DFT results

HI2Lu (P63/mmc) by r2SCAN+rVV10 -> unit cell volume (8 atoms) 202.6 Å³
AlCaPt (Cmcm) by r2SCAN -> unit cell volume (Z = 4) 243.7 Å³, volume per atom 20.31 Å³
BaPbTi2O6 (Fm-3m) by PBEsol -> volume of the unit cell (40 atoms) 494.2 Å³, volume per atom 12.36 Å³
Ba5Bi3Br (P63/mcm) by PBE -> unit cell volume 747.0 Å³, number of atoms in the cell 18
CN3Nb3Ru (Pm) by optPBE-vdW -> unit cell volume 87.67 Å³, number of atoms in the cell 8
cubic Ge2In2O7 by r2SCAN -> conventional cell volume 923.1 Å³, number of atoms in the cell 88, volume per atom 10.49 Å³
HgNSi (P-3m1) by r2SCAN+rVV10 -> volume of the conventional unit cell (Z = 2) 97.50 Å³
MgCdS2 (P-4m2) by HSE06 -> cell volume V (8 atoms) 192.3 Å³
BaCaO6Ti2 (Pmm2) by MACE-MPA-0 (machine-learned potential) -> volume of the conventional unit cell (10 atoms) 126.9 Å³, volume per atom 12.69 Å³
NiCuBe3Zn (R3m) by r2SCAN -> cell volume (hexagonal axes) 174.2 Å³, number of atoms in the cell 18
Ti3Zr (P-6m2) by r2SCAN -> conventional cell volume 75.37 Å³, number of formula units Z 1
CdIn2GeAs4 (I-42m) by LDA -> unit cell volume (Z = 2) 415.5 Å³
C2N2S4Sc3Y5 (Cm) by HISS -> volume of the conventional unit cell (Z = 2) 538.8 Å³
OsSbSe (P213) by PBE -> volume of the unit cell 246.0 Å³, number of atoms in the cell 12, volume per atom 20.50 Å³
GaAl3O6 (R-3) by PET-OMAD-S (machine-learned potential) -> volume of the unit cell (hexagonal axes) 531.3 Å³, number of formula units Z 6, volume per atom 8.855 Å³
B3F12Li2Na (Cmcm) by r2SCAN -> volume of the conventional unit cell 786.2 Å³, number of atoms in the cell 72
BeO6V2 (C2) by r2SCAN+rVV10 -> unit cell volume 322.2 Å³, number of atoms in the cell 18, volume per atom 17.90 Å³
B4NPSb2 (R3m) by PBEsol -> cell volume (hexagonal axes) 322.6 Å³, number of atoms in the cell 24, volume per atom 13.44 Å³
CaGeI4La2 (P-3m1) by r2SCAN+rVV10 -> unit cell volume (Z = 1) 308.9 Å³
Cu3P2Y (C2/m) by r2SCAN -> cell volume V 374.6 Å³, number of formula units Z 4
K2HgTiO4 (C2) by r2SCAN -> unit cell volume 274.4 Å³, number of formula units Z 2
OY4 (Pm-3m) by r2SCAN -> conventional cell volume 125.1 Å³, number of atoms in the cell 5
CuAu-ordered GaInP2 by PBEsol -> unit-cell volume 90.39 Å³, number of formula units Z 1
Hf3N4Sc2 (Immm) by r2SCAN -> cell volume (Z = 2) 229.7 Å³, volume per atom 12.76 Å³